Computed values

crystal	space group	system	method	result
rhombohedral Mg3IrZn8	R3m, #160	-	r²SCAN	V/N 15 Å3/atom
rhombohedral Ag3CuF8	R-3m, #166	neutral copper-on-silver antisite defect (CuAg), 24-atom cell	r²SCAN	total spin moment per cell 0.000 μ_B; highest spin moment of any atom 1.090 μ_B
Heusler Co2TiAl	Fm-3m, #225	-	B3LYP	V/N 13 Å3/atom
La2(SeO3)2(SeO4)	C2/c	-	r²SCAN	crystal density 4.99 g/cm^3; cohesive energy (E_coh) 4.85 eV per atom
monoclinic K2Np2PuSe6	C2/m, #12	-	r2SCAN+rVV10	average QTAIM charge of K 0.81 e; average QTAIM charge of Np 1.84 e; average QTAIM charge of Pu 1.77 e; average QTAIM charge of Se -1.18 e
orthorhombic MnFeO(BO3)	Pnma, #62	(010) surface, terminated by a half layer of MnFeO(BO3) over MnFeO(BO3), from the bulk band edges	r2SCAN+U	CBM depth below vacuum 3.8 eV
Ba2IrGaN	P4/mmm	-	r2SCAN+rVV10	mean Ba Bader volume 26.7 Å³; mean Ir Bader volume 27.9 Å³; mean Ga Bader volume 33.7 Å³; mean N Bader volume 12.4 Å³
monoclinic CsRbH2S2	Pm, #6	+0.75% biaxial strain in the (100) plane	HSE06	computed smallest direct gap 4.120 eV
baddeleyite-type NbON	P21/c	-	r2SCAN shifted to the HSE06 gap	E_onset (direct absorption, α = 1/μm) 3.03 eV; computed onset–gap separation (E_onset − E_gap) 0.27 eV; E_onset (direct absorption, α = 10/μm) 3.26 eV; linear absorption coefficient (direct transitions, 589 nm) 0.00 per μm; ideal solar cell efficiency η (thickness L = 0.5 μm, direct absorption) 4.4 %
hexagonal Na6WP4	P63mc, #186	-	r²SCAN	maximum TSM electromechanical coupling k² 3.0 %; maximum effective transverse piezoelectric coefficient e31,f 0.27 C m⁻²; highest figure of merit for piezoelectric energy harvesting 0.75 GPa
langasite-type La3Ga5ZrO14	-	at 600 K	r²SCAN	lattice heat conductivity 1.1 W/(m·K); phonon thermal conductivity of the isotopically pure crystal 1.1 W/(m·K); phonon thermal conductivity κph in grains of size 100 nm 1.1 W/(m·K); thermal diffusivity α (lattice only) 0.40 mm²/s; CV/V 2.87 MJ/(m³ K); anharmonic linewidth/frequency (heat-capacity-weighted, %) 7.9
hexagonal Ta4WS8	P63/mmc, #194	-	r²SCAN	Vzz at the W nucleus -4.12 ×10²¹ V/m²; (Vxx − Vyy)/Vzz at the W site 0.31